Calculations on calcite-type GaBO3 (space group R-3c) with HSE06 yield a calculated bandgap of 6.4 eV.
Calculations on a cubic GaP (110)/PbFCl-type BaHBr (001) heterostructure with r²SCAN+rVV10 with HSE06 band edges yield a valence band step from BaHBr to GaP of 0.606 eV and a conduction band step from BaHBr to GaP of -1.26 eV.
With r2SCAN, we obtain for Ba4Ga6O12S (space group I-43m, No. 217) an average self-force constant of Ba of 91 N/m, an average self-force constant of Ga of 390 N/m, an average self-force constant of O of 234 N/m and an average self-force constant of S of 57 N/m.
Calculations on Na4GeO4 (sodium orthogermanate) (space group P-1, No. 2) with r2SCAN yield an elastic constant C44 of 30.0 GPa, an elastic constant C55 of 29.8 GPa, an elastic constant C66 of 34.9 GPa, an elastic constant C14 of 2.3 GPa, an elastic constant C15 of 8.4 GPa and an elastic constant C16 of -0.3 GPa.
Calculations on FeNi (space group P63/mmc) with r²SCAN with spin–orbit coupling yield a spin-only magnetisation of 1.82 T. Measurements on FeNi (fcc, Fm-3m) find a saturation magnetisation of 1.6 T.
Calculations on Cl_S in Bi2AsS2 (space group C2/m, No. 12) (Wyckoff 4i, x = 0.47, y = 0, z = 0.76, growth conditions giving the defect its lowest formation energy) with r²SCAN+rVV10 with HSE06 band edges yield a defect formation energy of the +1 charge state for EF at the valence band edge of -0.12 eV, a defect formation energy of the 0 charge state for EF at the valence band edge of 0.55 eV and a defect formation energy of the -1 charge state for EF at the valence band edge of 1.88 eV.
Calculations on Mg2Cu2Al (space group Immm, No. 71) with r2SCAN yield an abs. cross section per particle volume (small sphere in water, 400–700 nm) of 14 μm²/μm³ and an abs. cross section per particle volume (small sphere in water, 700–1350 nm) of 3.5 μm²/μm³.
Calculations on V(PO4)(OH) (space group C2/c) with HSE06 yield a calculated bandgap of 2.8 eV.
With r2SCAN, we obtain for SrLaGe3 (space group Cmcm) a ⟨V_Bader⟩(Sr) of 20.8 Å^3, a ⟨V_Bader⟩(La) of 24.7 Å^3 and a ⟨V_Bader⟩(Ge) of 28.1 Å^3.
With r²SCAN+rVV10, we obtain for tetragonal Si3Ge (112) [diamond structure (110)] on rhombohedral KErTe2 (10-14) a work of separation W_sep of 0.689 J/m2, a shortest interatomic distance across the interface of 2.60 Å and a dipole potential step across the interface of 1.02 eV.
With r²SCAN with spin–orbit coupling, we obtain for ScCoCuGa (space group F-43m) a Co orbital moment for magnetization along the c axis of 0.059 μB, a Cu orbital moment for magnetization along the c axis of 0.003 μB, a m_orb(Co) for M ∥ a of 0.060 μB and a m_orb(Cu) for M ∥ a of 0.000 μB.
With DD-RSH-CAM with spin-orbit coupling, we obtain for Cd4BeTe5 (space group I-4) a calculated bandgap of 2.0 eV.
With r²SCAN+rVV10, we obtain for Cd4Hg2Se4TeS (space group Cm, No. 8) an E_form of -0.5 eV per atom.
Calculations on Ge_P in BaP4Te2 (space group Pnma, No. 62) (Wyckoff position 4c at (0.38, 0.25, 0.12)) with HSE06 yield a transition level ε(+1/0) measured from the VBM of 0.27 eV, a donor ionization energy (+1/0) of 1.43 eV, an acceptor ionization energy (0/-1) of 0.27 eV and a transition level ε(0/-1) measured down from the CBM of 1.43 eV.
Calculations on Sr2GeSe4 (space group Ama2) with r²SCAN+rVV10 yield a max. phonon frequency of 293 cm^-1, an ωLO,max at Γ of 293 cm^-1, a phonon band centre of 135 cm^-1, a Debye temperature θD from the average phonon frequency of 258 K, a widest gap in the phonon density of states of 55 cm^-1 and a zero-point vibrational energy of 25.0 meV atom⁻¹.
Calculations on Sr2Pd6SnAs (space group R-3m, No. 166) with r2SCAN yield a spectral reflectance R(λ) at 450 nm of 48 %, a spectral reflectance R(λ) at 550 nm of 50 %, a spectral reflectance R(λ) at 633 nm of 52 % and a spectral reflectance R(λ) at 650 nm of 52 %.
With PBEsol on HSE06 bands, we obtain for electrons in 1T-SnSe2 (space group P-3m1) an all-valley density-of-states mass m_DOS at 300 K of 1.3 m0, an effective density of states N_eff at 300 K of 3.6 ×10¹⁹ per cm³, a modelled thermopower at 300 K for a carrier density of 1 × 10¹⁸ cm⁻³ of -470 μV K⁻¹, a modeled maximum power factor at 300 K of 14 μW/(cm K²), a high-frequency dielectric constant of 9.70 and a static dielectric constant of 17.7.
With r2SCAN, we obtain for La2MgNi4Si3 (space group P-4m2, No. 115) a ⟨V_Bader⟩(La) of 20.5 Å^3, a ⟨V_Bader⟩(Mg) of 6.0 Å^3, a ⟨V_Bader⟩(Ni) of 16.6 Å^3 and a ⟨V_Bader⟩(Si) of 17.8 Å^3.
Calculations on PtCu2Al2 (space group Cm, No. 8) with PBEsol yield a lowest zone-center optical phonon frequency (negative if imaginary) of 119.2 cm^-1, an electron-phonon coupling constant λ of 0.315 and an electronic mean free path at T = 300 K of 11.68 nm.
Calculations on Mn3Al2Si3O12 (space group Ia-3d, No. 230) with r²SCAN0 yield an E_form of -2.9 eV per atom. When Mn3Al2Si3O12 (Ia-3d) is measured, the formation enthalpy is -5693.6 kJ/mol (spessartine, 298 K).
With vdW-DF-C09, we obtain for FeI3 (space group P63/mcm) (on the lattice of RuI3) a total magnetic moment per atom of 1.0 μB/atom.
Calculations on PbZrO4 (space group I41md, No. 109) with r2SCAN yield a calculated bandgap of 1.3 eV.
Calculations on Ni_i in MgHg2S3 (space group Imm2, No. 44) with the study of a defect (r²SCAN+rVV10, against HSE06's band edges) yield a ΔHf of the defect at EF = E_VBM + Eg/2 in its most favorable growth limit of 1.19 eV and a ΔEf of the interstitial (EF at mid-gap, μ of the pure element) of 0.65 eV.
Calculations on Ba2Au (space group P-3m1, No. 164) with WC (remark: without LO-TO splitting) yield a highest Γ-point phonon frequency of 103 cm^-1.